Computed values

TASK run on Mo5Ru3 in P4/mmm finished: near-Fermi-level density of states (DOS, window half-width ≈ 0.2 eV) = 1.109 states/eV per atom
BLYP run on Mg2Fe3In in R-3m finished: near-Fermi-level density of states (DOS, window half-width ≈ 0.2 eV) = 0.842 states/eV per atom, near-EF spin polarization = -47.59 %, highest spin moment of any atom = 2.259 μ_B